Calculated properties

1. La3Ni2Rh7 (space group R-3m, no. 166): r2SCAN E_hull 5 meV atom⁻¹, atomization energy per atom 5.48 eV atom⁻¹, DOS at the Fermi level 0.79 per eV per atom, bare electronic specific heat coefficient γ 22.3 mJ/(mol K²), ρ_calc 9.97 g/cc
2. Mg6PdPt (space group R-3m, no. 166): r2SCAN E_hull 72 meV atom⁻¹, atomization energy per atom 2.95 eV atom⁻¹, DOS at the Fermi level 0.34 per eV per atom, bare electronic specific heat coefficient γ 6.48 mJ/(mol K²), ρ_calc 5.26 g/cc, energy of formation including the spin-orbit interaction -0.438 eV atom⁻¹
3. Tb2Nb3Ge4 (space group Pnma, no. 62): r2SCAN E_hull 0.0 meV atom⁻¹, DOS at the Fermi level 0.32 per eV per atom, bare electronic specific heat coefficient γ 6.84 mJ/(mol K²), ρ_calc 8.65 g/cc
4. CaRhIn4 (space group Cmcm, no. 63): r2SCAN E_hull 26 meV atom⁻¹, atomization energy per atom 3.35 eV atom⁻¹, DOS at the Fermi level 0.42 per eV per atom, bare electronic specific heat coefficient γ 5.94 mJ/(mol K²), ρ_calc 7.18 g/cc
5. Sc2RuGa3 (space group P6_3/mmc, no. 194): r2SCAN E_hull 0.0 meV atom⁻¹, atomization energy per atom 4.52 eV atom⁻¹, DOS at the Fermi level 0.59 per eV per atom, bare electronic specific heat coefficient γ 8.34 mJ/(mol K²), ρ_calc 6.66 g/cc
6. La2Pd4GeSb3 (space group P-4m2, no. 115): r2SCAN E_hull 6 meV atom⁻¹, atomization energy per atom 4.53 eV atom⁻¹, DOS at the Fermi level 0.41 per eV per atom, bare electronic specific heat coefficient γ 9.7 mJ/(mol K²), ρ_calc 8.59 g/cc, energy of formation including the spin-orbit interaction -0.945 eV atom⁻¹
7. Ni2Pd3 (space group C2/c, no. 15): r2SCAN E_hull 47 meV atom⁻¹, atomization energy per atom 4.29 eV atom⁻¹, DOS at the Fermi level 0.87 per eV per atom, bare electronic specific heat coefficient γ 10.30 mJ/(mol K²), ρ_calc 10.78 g/cc
8. Fe4CoPd15 (space group P4/mmm): r2SCAN E_hull 23 meV atom⁻¹, atomization energy per atom 4.37 eV atom⁻¹, DOS at the Fermi level 0.56 per eV per atom, bare electronic specific heat coefficient γ 26.2 mJ/(mol K²), ρ_calc 10.86 g/cc
9. MgAg3Au2 (space group R32, no. 155): r2SCAN E_hull 34 meV atom⁻¹, atomization energy per atom 3.07 eV atom⁻¹, DOS at the Fermi level 0.27 per eV per atom, bare electronic specific heat coefficient γ 3.84 mJ/(mol K²), ρ_calc 11.82 g/cc, energy of formation including the spin-orbit interaction -0.212 eV atom⁻¹
10. Zr4Cu3Zn (space group P4/mmm, no. 123): r2SCAN E_hull 53 meV atom⁻¹, atomization energy per atom 4.64 eV atom⁻¹, DOS at the Fermi level 0.55 per eV per atom, bare electronic specific heat coefficient γ 10.40 mJ/(mol K²), ρ_calc 7.29 g/cc
11. LaPtCu4 (space group F-43m, no. 216): r2SCAN E_hull 112 meV atom⁻¹, atomization energy per atom 4.51 eV atom⁻¹, DOS at the Fermi level 0.60 per eV per atom, bare electronic specific heat coefficient γ 8.46 mJ/(mol K²), ρ_calc 10.64 g/cc, energy of formation including the spin-orbit interaction -0.300 eV atom⁻¹
12. Al4Si (space group I4/m): r2SCAN E_hull 119 meV atom⁻¹, atomization energy per atom 3.69 eV atom⁻¹, DOS at the Fermi level 0.40 per eV per atom, bare electronic specific heat coefficient γ 4.70 mJ/(mol K²), ρ_calc 2.93 g/cc
13. Mg2Zr3Au3 (space group P63/mcm): r2SCAN E_hull 6 meV atom⁻¹, atomization energy per atom 4.37 eV atom⁻¹, DOS at the Fermi level 0.50 per eV per atom, bare electronic specific heat coefficient γ 9.36 mJ/(mol K²), ρ_calc 9.58 g/cc, energy of formation including the spin-orbit interaction -0.566 eV atom⁻¹
14. Co8Au (space group I4/mmm, no. 139): r2SCAN E_hull 91 meV atom⁻¹, atomization energy per atom 4.49 eV atom⁻¹, DOS at the Fermi level 0.64 per eV per atom, bare electronic specific heat coefficient γ 13.68 mJ/(mol K²), ρ_calc 10.65 g/cc, energy of formation including the spin-orbit interaction 0.082 eV atom⁻¹
15. La10Al4Ge11 (space group C2/m): r2SCAN E_hull 72 meV atom⁻¹, atomization energy per atom 4.64 eV atom⁻¹, DOS at the Fermi level 0.43 per eV per atom, bare electronic specific heat coefficient γ 25.2 mJ/(mol K²), ρ_calc 6.16 g/cc
16. La2Pd3ZnSb4 (space group P-4m2, no. 115): r2SCAN E_hull 69 meV atom⁻¹, atomization energy per atom 4.03 eV atom⁻¹, DOS at the Fermi level 0.27 per eV per atom, bare electronic specific heat coefficient γ 6.3 mJ/(mol K²), ρ_calc 8.26 g/cc, energy of formation including the spin-orbit interaction -0.842 eV atom⁻¹
17. Ti3Sn (space group Pm-3n, no. 223): r2SCAN E_hull 0.0 meV atom⁻¹, atomization energy per atom 4.67 eV atom⁻¹, DOS at the Fermi level 0.61 per eV per atom, bare electronic specific heat coefficient γ 5.72 mJ/(mol K²), ρ_calc 5.95 g/cc, energy of formation including the spin-orbit interaction -0.344 eV atom⁻¹; vs experiment: Ti3Sn (P63/mmc): density 6 g/cm³
18. MoCr2Pt8 (space group C2/m, no. 12): r2SCAN E_hull 40 meV atom⁻¹, atomization energy per atom 5.59 eV atom⁻¹, DOS at the Fermi level 0.84 per eV per atom, bare electronic specific heat coefficient γ 21.9 mJ/(mol K²), ρ_calc 17.76 g/cc, energy of formation including the spin-orbit interaction -0.299 eV atom⁻¹
19. Sn (space group P6/mmm): r2SCAN E_hull 136 meV atom⁻¹, atomization energy per atom 3.12 eV atom⁻¹, DOS at the Fermi level 0.47 per eV per atom, bare electronic specific heat coefficient γ 1.11 mJ/(mol K²), ρ_calc 7.17 g/cc, energy of formation including the spin-orbit interaction 0.138 eV atom⁻¹; vs experiment: Sn (I41/amd): cohesive energy 3.12 eV per atom (sublimation energy); Sn (grey, Fd-3m): formation enthalpy -2.1 kJ/mol (298 K); Sn (white tin, I41/amd): density 7.3 g/cm³ (293 K); Sn (β (white), I41/amd): Sommerfeld coefficient 1.78 mJ/(mol K²)
20. Ti3Te (space group Pm-3m, no. 221): r2SCAN E_hull 114 meV atom⁻¹, atomization energy per atom 4.41 eV atom⁻¹, DOS at the Fermi level 0.87 per eV per atom, bare electronic specific heat coefficient γ 8.20 mJ/(mol K²), ρ_calc 6.36 g/cc, energy of formation including the spin-orbit interaction -0.322 eV atom⁻¹
21. TiVW6 (space group P4/mmm, no. 123): r2SCAN E_hull 19 meV atom⁻¹, atomization energy per atom 7.22 eV atom⁻¹, DOS at the Fermi level 0.51 per eV per atom, bare electronic specific heat coefficient γ 9.60 mJ/(mol K²), ρ_calc 16.11 g/cc, energy of formation including the spin-orbit interaction -0.058 eV atom⁻¹
22. La8RhAg2 (space group C2/m): r2SCAN E_hull 41 meV atom⁻¹, atomization energy per atom 4.11 eV atom⁻¹, DOS at the Fermi level 0.97 per eV per atom, bare electronic specific heat coefficient γ 25.2 mJ/(mol K²), ρ_calc 6.98 g/cc
23. YPtAl11 (space group C2/m, no. 12): r2SCAN E_hull 109 meV atom⁻¹, atomization energy per atom 4.08 eV atom⁻¹, DOS at the Fermi level 0.44 per eV per atom, bare electronic specific heat coefficient γ 13.5 mJ/(mol K²), ρ_calc 4.40 g/cc, energy of formation including the spin-orbit interaction -0.282 eV atom⁻¹
24. Ni2CuAl (space group Fm-3m, no. 225): r2SCAN E_hull 24 meV atom⁻¹, atomization energy per atom 4.56 eV atom⁻¹, DOS at the Fermi level 0.52 per eV per atom, bare electronic specific heat coefficient γ 4.88 mJ/(mol K²), ρ_calc 7.67 g/cc